DFT results

Calculations on amorphous SiB:H (38 at.% Si, 37 at.% B and 25 at.% H, mass density 2.259 g cm⁻³) with r²SCAN+rVV10 (remark: a learned potential made the glass) yield a constant-volume specific heat (harmonic approximation, 500 K) of 1.22 J g⁻¹ K⁻¹ and a constant-volume specific heat (harmonic approximation, 600 K) of 1.31 J g⁻¹ K⁻¹. Calculations on amorphous In–Ge–O (33 at.% In, 5.8 at.% Ge and 61.2 at.% O) with r²SCAN+rVV10 (remark: a learned potential made the glass) yield a constant-volume specific heat (harmonic approximation, 100 K) of 0.170 J g⁻¹ K⁻¹, a constant-volume specific heat (harmonic approximation, 150 K) of 0.245 J g⁻¹ K⁻¹, a constant-volume specific heat (harmonic approximation, 200 K) of 0.302 J g⁻¹ K⁻¹, a constant-volume specific heat (harmonic approximation, 250 K) of 0.344 J g⁻¹ K⁻¹, a constant-volume specific heat (harmonic approximation, 300 K) of 0.375 J g⁻¹ K⁻¹ and a constant-volume specific heat (harmonic approximation, 400 K) of 0.413 J g⁻¹ K⁻¹. Calculations on amorphous Sb22Ge20Se43S15 with r²SCAN+rVV10 (remark: a learned potential made the glass) yield a constant-volume specific heat (harmonic approximation, 500 K) of 0.305 J g⁻¹ K⁻¹ and a constant-volume specific heat (harmonic approximation, 600 K) of 0.307 J g⁻¹ K⁻¹. With r²SCAN+rVV10, we obtain for amorphous Hf–Zr–O (21.7 at.% Hf, 11.7 at.% Zr and 66.7 at.% O) (remark: a learned potential made the glass) a constant-volume specific heat (harmonic approximation, 100 K) of 0.130 J g⁻¹ K⁻¹, a constant-volume specific heat (harmonic approximation, 150 K) of 0.196 J g⁻¹ K⁻¹, a constant-volume specific heat (harmonic approximation, 200 K) of 0.248 J g⁻¹ K⁻¹, a constant-volume specific heat (harmonic approximation, 250 K) of 0.287 J g⁻¹ K⁻¹, a constant-volume specific heat (harmonic approximation, 300 K) of 0.315 J g⁻¹ K⁻¹ and a constant-volume specific heat (harmonic approximation, 400 K) of 0.351 J g⁻¹ K⁻¹. Calculations on amorphous B42Si30N19O9 at 2.638 g/cm³ with r²SCAN+rVV10 (remark: a learned potential made the glass) yield a constant-volume specific heat (harmonic approximation, 100 K) of 0.226 J g⁻¹ K⁻¹, a constant-volume specific heat (harmonic approximation, 150 K) of 0.411 J g⁻¹ K⁻¹, a constant-volume specific heat (harmonic approximation, 200 K) of 0.580 J g⁻¹ K⁻¹, a constant-volume specific heat (harmonic approximation, 250 K) of 0.724 J g⁻¹ K⁻¹, a constant-volume specific heat (harmonic approximation, 300 K) of 0.844 J g⁻¹ K⁻¹ and a constant-volume specific heat (harmonic approximation, 400 K) of 1.02 J g⁻¹ K⁻¹. Calculations on amorphous WMoB (atomic ratio W:Mo:B = 59:31:10) with DFT (r2SCAN) (remark: a learned potential made the glass; some cells are partly ordered) yield a constant-volume specific heat (harmonic approximation, 100 K) of 0.111 J g⁻¹ K⁻¹, a constant-volume specific heat (harmonic approximation, 150 K) of 0.137 J g⁻¹ K⁻¹, a constant-volume specific heat (harmonic approximation, 200 K) of 0.151 J g⁻¹ K⁻¹, a constant-volume specific heat (harmonic approximation, 250 K) of 0.159 J g⁻¹ K⁻¹, a constant-volume specific heat (harmonic approximation, 300 K) of 0.164 J g⁻¹ K⁻¹ and a constant-volume specific heat (harmonic approximation, 400 K) of 0.170 J g⁻¹ K⁻¹. Calculations on amorphous Si–B–O–N (24.7 at.% Si, 12.2 at.% B, 54.3 at.% O and 8.8 at.% N) with r²SCAN+rVV10 (remark: a learned potential made the glass) yield a constant-volume specific heat (harmonic approximation, 500 K) of 1.03 J g⁻¹ K⁻¹ and a constant-volume specific heat (harmonic approximation, 600 K) of 1.11 J g⁻¹ K⁻¹. Calculations on amorphous As5Sb2Te3 with r²SCAN+rVV10 (remark: a learned potential made the glass) yield a constant-volume specific heat (harmonic approximation, 500 K) of 0.246 J g⁻¹ K⁻¹ and a constant-volume specific heat (harmonic approximation, 600 K) of 0.247 J g⁻¹ K⁻¹.